amorphous Si94Ti6 oxynitride with 12% N was studied in hybrid DFT (HSE06) (remark: a learned potential made the glass), where its theoretical electronic gap counting tail states equals 3.620 eV. Within hybrid DFT (HSE06), a-La0.58Si0.37Ti0.05O1.31N0.27 (remark: a learned potential made the glass) is found to have a theoretical electronic gap counting tail states of 4.136 eV.